[r2SCAN] KYbSe₂ (potassium ytterbium selenide) in P6₃/mmc: unit cell volume (Z = 2) = 224.2 Å³
[LDA] W3MoSSe7 in P3m1: cell volume V (12 atoms) = 229.7 Å³
[Stillinger-Weber (force field)] hexagonal zinc telluride in P6₃mc: unit cell volume (Z = 2) = 113.5 Å³, volume per atom = 28.38 Å³
[r2SCAN] LaAu in Pnma: volume of the unit cell (Z = 4) = 220.4 Å³
[PBEsol] W₆IrRh in Pm-3: unit cell volume (Z = 1) = 122.3 Å³, volume per atom = 15.29 Å³
[GFN1-xTB (tight binding)] B2NP in Cm: volume of the conventional unit cell (Z = 6) = 211.6 Å³
[PBEsol] Nb₂VCr₂N₅ in R3m: unit-cell volume (hexagonal axes) = 279.6 Å³, number of atoms in the cell = 30, volume per atom = 9.319 Å³
[r2SCAN] Pt3Ni4Ge4 in P3m1: cell volume V = 155.9 Å³, number of formula units Z = 1